First-principles data

La2SnS5 [Pbam]; HSE06 with spin–orbit coupling; undoped Seebeck coefficient (a, 900 K): 42 μV/K; undoped Seebeck coefficient (b, 300 K): -843 μV/K; undoped Seebeck coefficient (b, 600 K): -470 μV/K; undoped Seebeck coefficient (b, 900 K): -355 μV/K